TiAl₃O₆ [R3]; vdW-DF-cx; conventional cell volume (hexagonal axes, Z = 3): 276.1 Å³
Ga3PSb2 [Imm2]; MACE-MPA-0 (machine-learned potential); unit cell volume (12 atoms): 316.0 Å³
V₂ReOsO₈ [P2₁/m]; PBE+U; volume of the unit cell: 261.4 Å³; number of formula units Z: 2
MgZrPd2 [Cmmm]; DFT-PBEsol; unit cell volume: 270.1 Å³; number of formula units Z: 4
YRh₃Ga₂ [P6/mmm]; mBEEF; conventional cell volume: 100.1 Å³; number of formula units Z: 1; volume per atom: 16.69 Å³
Cs2LiIrO6 [Fm-3m]; MACE-MPA-0 (machine-learned potential); conventional cell volume (Z = 4): 660.4 Å³
RuIr [P4/mmm]; DFT-r2SCAN; conventional cell volume: 27.83 Å³; number of formula units Z: 1
LuBiGeWO8 [I-4]; DFT-r2SCAN; volume of the unit cell: 292.3 Å³; number of formula units Z: 2; volume per atom: 12.18 Å³